According to AMSET without the carriers' screening of phonons (r2SCAN's bands fitted to HSE06's, with spin-orbit coupling), Bi2In2Na2Sb5As (space group P21/m) (temperature: 600, bands: hse06, carriers: electrons, doping: 19) has a Seebeck coefficient calculated with AMSET at 600 K and an electron concentration of 10¹⁹ cm⁻³ of -387 μV K⁻¹.